Simulation summary

orthorhombic BaSrSnO₄ (Cmcm) by DFT (r2SCAN) -> bandgap (r2SCAN, SOC not included) 3.48 eV